We ran r2SCAN and r2SCAN+rVV10 on cesium auride oxide (#194) and found that its static k value is 9.9.
When PtPd3CoCu5 (#25) is calculated with PBEsol+DMFT, the largest screened d-shell local moment in the paramagnetic phase is 1.782 μB and the largest unscreened (instantaneous) d-shell local moment is 1.911 μB.
We ran GGA-PBEsol on Zn3Hg2MgTe6 (#156) ([0001] axis strained uniaxially by -3.6%) and found that its wavenumber of the lowest-lying optical phonon at the Brillouin zone centre (negative if imaginary) is 14.88 cm^-1.
When In2AlCu2Ni2 (#38) is calculated with PET-OMat-S (machine-learned potential), the formation energy is -0.09 eV atom⁻¹.
When SrCa2Ga2Si2 (Immm) is calculated with r²SCAN, the EFG V_zz (Sr) is -3.41 ×10²¹ V/m², the EFG asymmetry parameter η at the Sr site is 0.36, the Sr quadrupolar coupling magnitude is 25.1 MHz, the highest Sr NQR frequency is 4.15 MHz, the EFG V_zz (Ca) is -0.47 ×10²¹ V/m² and the EFG asymmetry parameter η at the Ca site is 0.70.
When HfFeRbTe3 (#2) is calculated with r2SCAN+rVV10, the Fe–Fe nearest-neighbor distance is 2.48 Å, the Fe–Te nearest-neighbor distance is 2.63 Å, the Hf–Te nearest-neighbor distance is 2.84 Å and the Rb–Te nearest-neighbor distance is 3.56 Å.
When RuTi2B2 (#127) is calculated with r²SCAN, the Ti 3d partial density of states at the Fermi level per eV per Ti atom is 0.27, the Ru 4d partial density of states at the Fermi level per eV per Ru atom is 0.15 and the B 2p partial density of states at the Fermi level per eV per B atom is 0.050.
When TiHf2O6 (#136) is calculated with DD-r2SCANH with spin-orbit coupling, the computed bandgap is 4.85 eV.
We ran r²SCAN on Ti6ZrSb6 (#191) and found that its interband part of Im ε(ω) at a photon energy of 3 eV is 15 and its interband part of Im ε(ω) at a photon energy of 5 eV is 12.
We ran r²SCAN on Ga4In3Zn2 (#12) and found that its real part of the dielectric function at 633 nm is -42 and its ε″(633 nm) is 22.
We ran r²SCAN on Al5In (#123) and found that its atomic volume is 17.6 Å³ per atom.
When Pb3ZnMg2Se3Te3 (#157) is calculated with mTASK, the direction-averaged hole mass m_h (harmonic mean) is 0.600 m_0.